Calculated properties

Formula, Case, Method, Remark, Result
La2Sn5/silicon(110) interface, -, r²SCAN with HSE06 band edges, this method failed its lab check, electron injection barrier 0.72 eV; hole injection barrier 0.40 eV
La in place of Ni at the interface of NiSi(001) on Si(001), 1.12×10¹⁴ per cm², HSE06, another sort of site lies lower; an idealized interface; the same calculation in r2SCAN failed its lab check, n-type Schottky barrier ΦBn 0.63 eV; valence-band Schottky barrier 0.52 eV
orthorhombic Nb3B4(101)/C-type lutetium oxide (110) interface, -, r²SCAN+rVV10 with HSE06 band edges, this method failed a lab check: a barrier's change between two metals on one substrate, electron injection barrier 1.94 eV; hole injection barrier 3.77 eV
rhenium(0001)/alumina(0001) (corundum structure) stack, -, r²SCAN+rVV10 with HSE06 band edges, -, electron injection barrier 5.37 eV
hexagonal zirconium(0001)/cubic gallium phosphide (110) interface, -, r²SCAN+rVV10 with HSE06 band edges, this method failed a lab check: a barrier's change between two metals on one substrate, electron injection barrier 1.15 eV; hole injection barrier 1.06 eV
"α-Al(111)/cubic magnesium aluminate (111) interface, fit 3", -, r²SCAN+rVV10 with HSE06 band edges, this method failed a lab check: a barrier's change between two metals on one substrate, electron injection barrier 2.46 eV; hole injection barrier 4.81 eV
scandium arsenide/germanium(100) interface, -, r²SCAN with HSE06 band edges, this method failed its lab check, electron injection barrier 0.40 eV; hole injection barrier 0.25 eV
NaCl-type thorium monophosphide (100)/cubic aluminum phosphide (110) interface, -, r²SCAN+rVV10 with HSE06 band edges, this method failed a lab check: a barrier's change between two metals on one substrate, electron injection barrier 0.61 eV; hole injection barrier 1.66 eV
molybdenum/aluminum antimonide (110) interface, -, r²SCAN with HSE06 band edges, this method failed a lab check: a barrier's change between two contacts on one III–V crystal; this method failed a lab check: a barrier's change between two nitrides or other such compounds on Si or Ge, electron injection barrier 0.748 eV; hole injection barrier 0.823 eV
ML phosphorene/scandium(0001) interface, -, r²SCAN+rVV10 with HSE06 band edges, "the sheet didn't stay whole; this method failed a lab check: a barrier's change between two contacts, against spectra", electron injection barrier 0.636 eV; hole injection barrier 0.881 eV
hexagonal LaZn5(0001)/rhombohedral iron borate (0001) interface, -, r²SCAN+rVV10 with HSE06 band edges, this method failed a lab check: a barrier's change between two metals on one substrate, electron injection barrier 0.99 eV; hole injection barrier 2.75 eV
"Hf5Si3/silicon(111) interface, with segregated Se", -, r²SCAN with HSE06 band edges, this method failed its lab check, electron injection barrier 0.46 eV; hole injection barrier 0.66 eV
Y5Sn3 on GaN(0001), -, r²SCAN with HSE06 band edges, this method failed its lab check, electron injection barrier 0.53 eV; hole injection barrier 2.62 eV
orthorhombic yttrium monosilicide (001)/cubic scandium oxide (110) interface, -, r²SCAN+rVV10 with HSE06 band edges, this method failed a lab check: a barrier's change between two metals on one substrate, electron injection barrier 1.40 eV; hole injection barrier 4.28 eV
full-Heusler Co2MnAl(100)/tetragonal Ba2ZrO4(001) interface, -, r²SCAN+rVV10 with HSE06 band edges, this method failed a lab check: a barrier's change between two metals on one substrate, electron injection barrier 1.06 eV; hole injection barrier 3.55 eV
cubic tantalum carbide (100)/cubic barium stannate (100) interface, -, r²SCAN+rVV10 with HSE06 band edges, this method failed a lab check: a barrier's change between two metals on one substrate, electron injection barrier -0.727 eV; hole injection barrier 3.31 eV
titanium trialuminide/β-Ga2O3(100) interface, -, r²SCAN with HSE06 band edges, this method failed its lab check, electron injection barrier 0.09 eV; hole injection barrier 4.09 eV
MoN on c-BN(001), -, r²SCAN with HSE06 band edges, this method failed its lab check, electron injection barrier 3.65 eV; hole injection barrier 2.13 eV
yttrium monosilicide/beryllium telluride (110) interface, -, r²SCAN with HSE06 band edges, this method failed a lab check: a barrier's change between two contacts on one III–V crystal; this method failed a lab check: a barrier's change between two nitrides or other such compounds on Si or Ge, electron injection barrier 1.25 eV; hole injection barrier 1.16 eV
cadmium(0001)/sodium oxide (111) (antifluorite structure) stack, -, r²SCAN+rVV10 with HSE06 band edges, -, electron injection barrier 1.77 eV
orthorhombic molybdenum diphosphide (010)/orthorhombic LaAsTe(001) interface, -, r²SCAN+rVV10 with HSE06 band edges, this method failed a lab check: a barrier's change between two metals on one substrate, electron injection barrier 0.27 eV
potassium/gallium antimonide (110) interface, -, r²SCAN with HSE06 band edges, this method failed a lab check: a barrier's change between two contacts on one III–V crystal; this method failed a lab check: a barrier's change between two nitrides or other such compounds on Si or Ge, electron injection barrier 0.05 eV; hole injection barrier 0.49 eV
tetragonal TiGa3(001)/tetragonal thulium oxyiodide (001) interface, -, r²SCAN+rVV10 with HSE06 band edges, this method failed a lab check: a barrier's change between two metals on one substrate; 4f levels left out, electron injection barrier 0.734 eV; hole injection barrier 3.28 eV
monoclinic tantalum diantimonide (001)/cubic zinc selenide (100) interface, -, r²SCAN+rVV10 with HSE06 band edges, this method failed a lab check: a barrier's change between two metals on one substrate, electron injection barrier 0.85 eV; hole injection barrier 1.49 eV
film of tantalum pentoxide on gallium nitride, -, r²SCAN with hybrid band edges, a learned potential made the glass; this method failed a lab check: barrier for electrons, conduction band discontinuity (insulator relative to the semiconductor) 1.355 eV
L12 PaIr3(110)/monoclinic copper germanium selenide (010) interface, -, r²SCAN+rVV10 with HSE06 band edges, this method failed a lab check: a barrier's change between two metals on one substrate, electron injection barrier -0.0289 eV; hole injection barrier 0.512 eV
CuPd(110)/silicon nitride (0001) (β-silicon nitride structure) stack, -, r²SCAN+rVV10 with HSE06 band edges, -, electron injection barrier 4.07 eV
cubic iridium(110)/rhombohedral Ba3As2O8(01-12) interface, -, r²SCAN+rVV10 with HSE06 band edges, this method failed a lab check: a barrier's change between two metals on one substrate, electron injection barrier 2.76 eV; hole injection barrier 3.51 eV
film of Hf0.9Sr0.1O1.9 on ML molybdenum disulfide, -, r²SCAN with hybrid band edges, a learned potential made the glass; this method failed its lab check, conduction band discontinuity (insulator relative to the semiconductor) 2.773 eV; valence band discontinuity (hole barrier) 1.268 eV
cubic Co2MnSi(111)/hexagonal molybdenum ditelluride (0001) interface, -, r²SCAN+rVV10 with HSE06 band edges, this method failed a lab check: a barrier's change between two metals on one substrate, electron injection barrier 0.37 eV; hole injection barrier 0.83 eV
P-3m1 TiTe2(0001) on P-3m1 MgO2H2(0001), -, r²SCAN+rVV10 with HSE06 band edges, this method failed a lab check: a barrier's change between two metals on one substrate, electron injection barrier 5.55 eV; hole injection barrier 0.994 eV
Pt in place of Mo at the interface of MoSi2(001) on Si(110), 1.59×10¹⁴ per cm², HSE06, a lone dopant may differ; an idealized interface; the same calculation in r2SCAN failed its lab check, n-type Schottky barrier ΦBn 0.75 eV; valence-band Schottky barrier 0.40 eV